[HSE06] SrAsH (space group P2_1/m, monoclinic): minimum distance between any two atoms = 1.545 Å